{"compound": "NbRhCoCu", "space_group": "F-43m", "method": "r2SCAN-L", "volume per atom [Å^3/atom]": 13.5}
{"compound": "Li3Cu2O4", "space_group": "C2/m", "system": "neutral O vacancy, site 4i at 0.44 0 0.16, O-rich", "method": "DFT-r2SCAN", "remark": "Another defect let the crystal relax to a form that is 2 meV per atom lower, so the crystal may be unstable, though in a metal so small a gain may come from the sampling of k-points", "energy of formation with atoms fixed at their unrelaxed positions [eV]": 2.96}
{"compound": "C15H14FeO4", "space_group": "Cc", "method": "r2SCAN+rVV10", "electron effective mass [m_e]": 4.10}
{"compound": "Mn2CoAl", "space_group": "F-43m", "method": "DFT-r2SCAN", "shear modulus μ [GPa]": 93, "tensile modulus [GPa]": 215}